V6MnFe (No. 200) by r2SCAN → mean field temperature 501 K, Curie Weiss temperature -436 K
Hf3ZrSe8 (P-3m1), at 4 GPa by r2SCAN+rVV10 (remark: without LO-TO splitting) → top optical phonon 280 cm-1
Fe3Am(BO3)4 (No. 5) by HSE06 → calculated band gap 3.22 eV
ScSe(100) [Fm-3m] on top of Cu2SiS3(010) [Cc] by r2SCAN+rVV10 (remark: this method failed a lab check: work of separation) → work of separation 1.05 J/m²